Compound & Space group & System & Method & Result \\
\hline
Fe2CO2F6 & Ima2 & - & r2SCAN+rVV10 & volume 12.7 Å³/atom \\
mercury cadmium selenide HgCdSe₂ & P-4m2 & - & r2SCAN+rVV10 & volume 28.7 Å³/atom \\
yttrium silver oxide Y₃AgO₆ & P-1 & (1-10) slab, O termination above O and O & r²SCAN & computed gap at face 1.23 eV \\
Ta₄SnC₂As & P-6m2 & - & r²SCAN & field gradient Vzz (Sn) -22.9 ×10²¹ V/m²; field gradient's asymmetry (Sn) 0.00; field gradient Vzz (C) 0.10 ×10²¹ V/m²; field gradient's asymmetry (C) 0.00; field gradient Vzz (As) -0.89 ×10²¹ V/m²; field gradient's asymmetry (As) 0.00 \\